Computed values

Within r2SCAN, Ce$_{5}$ON$_{4}$ (space group Immm) is found to have a formation energy relative to the convex hull of 4 meV/atom, a cohesive energy E$_{c}$ of 6.19 eV per atom, a DOS at the Fermi level of 0.65 per eV per atom, a γ$_{bare}$ of 15.3 mJ/(mol K²) and a mass per unit volume of 7.84 g/cm3.